Simulation summary

DFT (r2SCAN) predicts that Cu2H2Pd (I4/mmm, No. 139) has a density of states within about 0.2 eV of the Fermi level of 0.215 states/eV per atom. DFT (r2SCAN) predicts that Cu2Te4Tl2Zr (P42/mcm, No. 132) has a density of 6.94 g/cm³ and a cohesive energy of 3.48 eV/atom.